First-principles data

## TaVO4 (No. 13)
r2SCAN+U results
vibrational entropy (50 K): 4.8 J/(mol K)
vibrational entropy (100 K): 21.0 J/(mol K)
vibrational entropy (200 K): 63.0 J/(mol K)
vibrational entropy (298 K): 102.6 J/(mol K)
vibrational entropy (600 K): 190.8 J/(mol K)
vibrational entropy (1000 K): 263.4 J/(mol K)

## BaVO2(PO4) (No. 14)
r2SCAN results
vibrational entropy (50 K): 16.2 J/(mol K)
vibrational entropy (100 K): 49.5 J/(mol K)
vibrational entropy (200 K): 116.1 J/(mol K)
vibrational entropy (298 K): 171.0 J/(mol K)
vibrational entropy (600 K): 296.1 J/(mol K)
vibrational entropy (1000 K): 401.4 J/(mol K)

## Ti4Fe5Zn (No. 123)
r2SCAN results
energy above hull: 98 meV/atom
cohesive energy: 4.49 eV/atom
states at Fermi level: 0.51 per eV per atom
unenhanced Sommerfeld coefficient: 12.1 mJ/(mol K²)
density: 6.61 g/cm³

## W2IrRh (No. 65)
PBEsol+DMFT results
electronic heat capacity coefficient γ: 4.076 mJ/(mol K²)